## cubic K4HI3 (Pm-3m)
LDA results
remark: doubtful
direction-averaged hole mass mh (harmonic mean): 4.342 m₀

## Sr3Mn2O8 (R-3m)
r²SCAN results
direction-averaged hole mass mh (harmonic mean): 2.225 m₀
largest on-site spin moment: 1.681 Bohr magnetons

## trigonal Al3NP2 (P3m1)
SCAN results
direction-averaged hole mass mh (harmonic mean): 0.387 m₀

## cubic ordered Na0.25Li0.75Br (Pm-3m)
SCAN results
remark: doubtful
direction-averaged hole mass mh (harmonic mean): 0.932 m₀

## rhombohedral BAlP2 (R3m)
LDA results
direction-averaged hole mass mh (harmonic mean): 0.349 m₀

## B2AsSb (R3m)
GGA-PBEsol results
direction-averaged hole mass mh (harmonic mean): 0.222 m₀
polycrystalline shear modulus in the Voigt-Reuss-Hill approximation: 101.2 GPa
VRH Young's modulus: 236.5 GPa
elastic constant C11: 261.5 GPa
elastic constant C12: 51.26 GPa

## rock-salt CaS (Fm-3m)
GGA-PBE results
direction-averaged hole mass mh (harmonic mean): 0.506 m₀
polycrystalline shear modulus in the Voigt-Reuss-Hill approximation: 39.41 GPa
VRH Young's modulus: 96.14 GPa
elastic constant C11: 123.7 GPa
elastic constant C12: 23.89 GPa

## cubic perovskite CdCsF3
LDA+SOC results
remark: doubtful
direction-averaged hole mass mh (harmonic mean): 0.974 m₀